Simulation summary

DFT (r2SCAN) gives Y2Fe2Ga2C [C2/m] a K0 of 97 GPa.